Task: estimate the r2SCAN+rVV10 result for Ba2CaB2N4 [C2/m].
Answer: unit cell volume 1840 Å³ and number of formula units Z 12

Q: What does r2SCAN+SOC give for tetratantalum hafnium pentacarbide [I4/m]?
A: The volume of the conventional unit cell is 226.3 Å³, the number of formula units Z is 2 and the volume per atom is 11.32 Å³.

Task: estimate the DFT (PBEsol) result for Mg2Pd [P6222].
Answer: conventional cell volume 336.0 Å³, number of atoms in the cell 18 and volume per atom 18.66 Å³

Task: estimate the DFT (r2SCAN) result for epsilon-magnesium hydroxyphosphate.
Answer: unit cell volume 373.7 Å³ and number of atoms in the cell 36

Q: What does DFT-LDA give for B$_{5}$N$_{3}$Sb$_{2}$ [Imm2]?
A: The conventional cell volume is 208.1 Å³, the number of formula units Z is 2 and the volume per atom is 10.41 Å³.

Task: estimate the r2SCAN+rVV10 result for PtGa$_{4}$Ge$_{3}$Te$_{6}$ [P-3m1].
Answer: unit cell volume 781.8 Å³, number of atoms in the cell 28 and volume per atom 27.92 Å³

Task: estimate the DFT (PBEsol) result for BaY4In5 [P4/mmm].
Answer: unit cell volume (Z = 1) 273.6 Å³

Task: estimate the DFT (r2SCAN) result for Ti$_{4}$MoC$_{2}$N$_{3}$ [P6$_{3}$/mmc].
Answer: conventional cell volume (Z = 2) 194.6 Å³

Q: What does r2SCANh give for EuAg$_{7}$Cd$_{4}$InSn$_{3}$Te$_{12}$S$_{4}$ [P1]?
A: The unit cell volume is 1018 Å³ and the number of atoms in the cell is 32.

Task: estimate the DFT (PBEsol) result for NbNiAl2 [I-4m2].
Answer: unit-cell volume (Z = 2) 115.3 Å³

Q: What does DFT (r2SCAN) give for NbIr [P4/mmm]?
A: The unit cell volume is 31.68 Å³ and the number of formula units Z is 1.

Task: estimate the r2SCAN+rVV10 result for PbBi$_{6}$Te$_{10}$ [R-3m].
Answer: volume of the conventional unit cell (hexagonal axes) 1787 Å³ and number of atoms in the cell 51